| compound | space group | system | functional | result |
|---|---|---|---|---|
| orthorhombic Al$_2$Mn$_3$Si | #65 | on the lattice of Mn3Al2Ge | HSEsol | density of states within about 0.2 eV of the Fermi energy 0.429 states/eV per atom; DOS spin polarization near E$_F$ -44.26 %; largest atomic spin magnetic moment 3.383 Bohr magnetons |
| alpha-aluminum(III) oxide | #167 | defect pair of a Mg-for-Al substitution and a F-for-O substitution | HSE06 hybrid DFT | net spin magnetic moment m$_s$ at defect charge +1 1 Bohr magnetons; net spin magnetic moment m$_s$ at defect charge 0 0 Bohr magnetons; net spin magnetic moment m$_s$ at defect charge -2 0 Bohr magnetons |